Calculations on Sn2ZnO3 in Cmme with DFT-LDA yield a volume of the conventional unit cell of 404.2 Å³ and a number of formula units Z of 4.
Calculations on CuPt-ordered InGaSb2 in R3m with PBE+D3(BJ) yield a volume of the conventional unit cell (hexagonal axes) of 389.2 Å³ and a number of atoms in the cell of 12.
Calculations on SrBiRuO6 in P312 with r²SCAN yield a volume of the conventional unit cell of 134.5 Å³, a number of atoms in the cell of 9 and a volume per atom of 14.95 Å³.
With r²SCAN, we obtain for Ca2PdAg in P21/m a volume of the conventional unit cell (Z = 2) of 199.2 Å³ and a volume per atom of 24.90 Å³.
Calculations on intermetallic CsAg in Pm-3m with r²SCAN yield a volume of the conventional unit cell (Z = 1) of 87.24 Å³.
Calculations on Mn3(PO4)2 in P-1 with r2SCAN+U yield a volume of the conventional unit cell (Z = 1) of 157.4 Å³ and a volume per atom of 12.11 Å³.
With GGA-PBE, we obtain for InAlSbAs in Pmn2_1 a volume of the conventional unit cell of 235.2 Å³ and a number of atoms in the cell of 8.
With GGA-PBEsol, we obtain for TiMoC2 (titanium molybdenum carbide) in I4_1/amd a volume of the conventional unit cell (16 atoms) of 159.0 Å³.
With GGA-PBEsol, we obtain for WO3 in P4/nmm a volume of the conventional unit cell of 111.5 Å³ and a number of atoms in the cell of 8.
With GGA-PBEsol, we obtain for WC-type ZrTe a volume of the conventional unit cell of 46.66 Å³ and a number of atoms in the cell of 2.
Calculations on Na6CdGe2 (sodium cadmium germanide) in C2/m with r²SCAN yield a volume of the conventional unit cell of 466.9 Å³, a number of formula units Z of 2 and a volume per atom of 25.94 Å³.
Calculations on beta-PbO in Pbcm with r2SCAN+rVV10 yield a volume of the conventional unit cell of 153.7 Å³, a number of atoms in the cell of 8 and a volume per atom of 19.22 Å³.
With GGA-PBEsol, we obtain for In5P3As2 in Cm a volume of the conventional unit cell of 529.7 Å³ and a number of atoms in the cell of 20.
Calculations on intermetallic Ba6Pd2PtAg in R3 with r²SCAN yield a volume of the conventional unit cell (hexagonal axes) of 1244 Å³ and a number of atoms in the cell of 30.
With r²SCAN, we obtain for NaCaVO4 (sodium calcium vanadium oxide) in Cmcm a volume of the conventional unit cell of 387.5 Å³ and a number of atoms in the cell of 28.
Calculations on intermetallic Fe5Ga in Cmmm with HSE (remark: doubtful) yield a volume of the conventional unit cell (Z = 2) of 152.8 Å³.
Calculations on Cs2AuIrCl6 in Fm-3m with HSE yield a volume of the conventional unit cell (40 atoms) of 1078 Å³.
With GGA-PBEsol, we obtain for W2Mo2Ni in P1 a volume of the conventional unit cell of 73.43 Å³ and a number of formula units Z of 1.
Calculations on ZnB2SiO6 in R-3 with GGA-PBEsol yield a volume of the conventional unit cell (hexagonal axes, 30 atoms) of 246.9 Å³.
With GGA-PBE, we obtain for CaCrSi (calcium chromium silicide) in P6_3/mmc a volume of the conventional unit cell of 390.1 Å³, a number of formula units Z of 6 and a volume per atom of 21.67 Å³.
With r2SCAN+U, we obtain for NiBO3 in R-3 a volume of the conventional unit cell (hexagonal axes, Z = 6) of 250.2 Å³ and a volume per atom of 8.340 Å³.
With MACE-MPA-0 (machine-learned potential), we obtain for NiAs-type TiS a volume of the conventional unit cell of 59.36 Å³ and a number of atoms in the cell of 4.
With MACE-MPA-0 (machine-learned potential), we obtain for intermetallic MoCr4 in I4/m a volume of the conventional unit cell of 127.4 Å³ and a number of formula units Z of 2.
Calculations on Hf3AlC2 (hafnium aluminum carbide) in R-3m with r²SCAN yield a volume of the conventional unit cell (hexagonal axes, 36 atoms) of 548.6 Å³.
With r²SCAN, we obtain for Mn6Ir2N (manganese iridium nitride) in Pmma a volume of the conventional unit cell (Z = 2) of 234.4 Å³.
With r²SCAN, we obtain for Zr6RuSb2 (zirconium ruthenium antimonide) in I4/mmm a volume of the conventional unit cell (18 atoms) of 410.2 Å³ and a volume per atom of 22.79 Å³.
Calculations on Mg2Ge4S3Se3 in Cm with MACE-MPA-0 (machine-learned potential) yield a volume of the conventional unit cell (24 atoms) of 517.8 Å³ and a volume per atom of 21.57 Å³.
With MACE-MPA-0 (machine-learned potential), we obtain for intermetallic ScZnSn in Pnma a volume of the conventional unit cell of 248.9 Å³ and a number of formula units Z of 4.
With r2SCAN+rVV10, we obtain for La5Sb2Te2 in I4/mmm a volume of the conventional unit cell of 1212 Å³ and a number of atoms in the cell of 36.
Calculations on KLi2CuO2 (potassium lithium copper oxide) in I4mm with GGA-PBEsol yield a volume of the conventional unit cell of 155.5 Å³, a number of formula units Z of 2 and a volume per atom of 12.96 Å³.
Calculations on WN (tungsten nitride) in Pm-3m with DFT-LDA yield a volume of the conventional unit cell of 66.76 Å³ and a number of atoms in the cell of 6.
Calculations on intermetallic MgPd4Sn2 in R-3m with GGA-PBEsol yield a volume of the conventional unit cell (hexagonal axes) of 370.4 Å³ and a number of atoms in the cell of 21.